DFT results

| Formula | Symmetry | System | Theory | Remark | Result |
|---|---|---|---|---|---|
| BaGa₂Se₂Te₂ | Cccm | - | HISS+SOC | - | calculated widest gap in the density of states around E_F 2.003 eV; calculated electronic gap between occupied and empty levels 2.003 eV |
| LaCu₉Sn₄ | I4/mcm | - | r2SCAN | - | DOS at the Fermi level 0.23 per eV per atom |
| IrO₃ | R3̄c | under biaxial strain of -1% in the (112̄0) plane | MACE-MPA-0 (machine-learned potential) | - | E_strain 1.690 meV/atom; average in-plane normal stress (+ tensile, − compressive) -2.426 GPa |
| ordered Cs₀.₅Na₀.₅PbBr₃ | R3 | neutral Pb vacancy (site 2 of 2), 40-atom host supercell | r2SCAN | doubtful: the moment doesn't fit the electron count, so bands are partly filled on this k-mesh | net spin magnetisation per cell 0.506 μ_B; largest on-site spin moment 0.060 μ_B |
| HfGeO₄ | Pmn2₁ | - | PBEsol | - | m_h* (harmonic average over directions) 1.765 m₀; VRH shear modulus G 112.1 GPa; aggregate Young's modulus Y (VRH) 288.2 GPa; Hill-averaged Poisson ratio 0.286; longitudinal wave speed c_L in a polycrystal 6.846 km/s |
| RbMgInAs₂ | C2/m | - | r²SCAN+rVV10 | - | electron occupation of the 4p subshell per rubidium atom 6.0; barycentre of the filled part of the Rb 4p band referenced to the valence band edge E_v -11.50 eV; electron occupation of the 5s subshell per indium atom 1.1; barycentre of the filled part of the In 5s band referenced to the valence band edge E_v -5.71 eV; electron occupation of the 5p subshell per indium atom 1.8; electron occupation of the 4s subshell per arsenic atom 1.7 |
| ZrPt₂Se₆ | C2/m | under biaxial strain of +1.2% in the (001) plane | rev-vdW-DF2 | - | calculated minimum direct energy gap 0.473 eV |
| SrNi2GeN | Cmcm | - | r2SCAN | - | N-site V_zz -1.16 ×10²¹ V/m²; quadrupole asymmetry parameter for nitrogen 0.34; magnitude of the N quadrupole coupling constant 0.571 MHz; position of the highest-frequency peak in the nitrogen NQR spectrum 0.476 MHz |